First-principles data

## orthorhombic GeF2 in P212121
r2SCAN and r2SCAN+rVV10 results
remark: signs depend on the cell's orientation
ions' part of the Pockels coefficient (r63): 6.54 pm/V
ions' part of the Pockels coefficient (r52): 2.95 pm/V
ions' part of the Pockels coefficient (r41): 2.15 pm/V